Task: estimate the PBEsol result for Ti2AlN (P63/mmc) (-0.5% biaxial strain in the (0001) plane).
Answer: a 2.950 Å, unit-cell edge length c 13.57 Å, density 4.441 g/cm3, mean NN distance 2.246 Å, smallest first-neighbour distance of titanium 2.058 Å and first-shell Ti bond distance (max.) 2.058 Å
Measurements on unstrained Ti2AlN (211 MAX phase, P63/mmc) find a = 2.989, c = 13.614 Å. Measurements on unstrained Ti2AlN (hexagonal H phase, P63/mmc) find a density of 4.31 g/cm³ (298 K, calculated from lattice parameters).

Q: What does PBE0@PBE give for LiF (Fm-3m) (-0.5% biaxial strain in the (111) plane)?
A: The theoretical electronic band gap is 12.4 eV.
Measurements on unstrained LiF (Fm-3m) find a band gap of 13.6 eV (direct).

Task: estimate the r²SCAN result for OsRuTiSi (#216).
Answer: net spin moment 0.0 Bohr magnetons per atom

Task: estimate the HSE06 result for ZrOS (#156).
Answer: theoretical electronic band gap 2.6 eV

Task: estimate the r²SCAN result for Co(OH)F (Pmn21).
Answer: net spin moment 0.0 Bohr magnetons per atom

Q: What does r²SCAN give for Fe5CoGa2 (P4/mmm)?
A: The mean atomic volume is 12 Å^3/atom.

Q: What does r²SCAN+D4 give for CPNF2 (Pmn21)?
A: The mean atomic volume is 16 Å^3/atom.

Q: What does r²SCAN+U give for Li2BiFe3O8 (R-3m)?
A: The net spin moment is 0.0 Bohr magnetons per atom.

Q: What does PBEsol on HSE06 bands + SOC give for rhombohedral Al<sub>4</sub>C<sub>3</sub> (4 GPa)?
A: The electron mobility (directional average, 300 K) is 273.9 cm²/(V s), the electron mobility perpendicular to the c axis at 300 K is 339.9 cm²/(V s), the mobility of electrons parallel to the c axis at T = 300 K is 141.8 cm²/(V s), the Tr(μ<sub>h</sub>)/3 at T = 300 K is 22.24 cm²/(V s) and the basal-plane μ<sub>p</sub> at 300 K is 28.04 cm²/(V s).

Q: What does PBE give for γ-VH<sub>2</sub> (#225)?
A: The ΔH<sub>f</sub> is -0.2 eV per atom.

Task: estimate the r²SCAN result for SnHgTl<sub>2</sub>Te<sub>4</sub> (#121).
Answer: electronic contribution to the dielectric constant 13.74

Q: What does optB86b-vdW give for the (100) surface of TiNiGeV (Pmn21) (6.3 Å film) (remark: doubtful: it includes the strain energy of another functional's geometry)?
A: The specific surface energy is 2.0 J m-2.